DFT results

At the r²SCAN's bands fitted to HSE06's (with spin-orbit coupling) level, Al₂Te₆Zn₃ in R3 shows a SOC-included HSE06 gap of the input bands of 2.24 eV.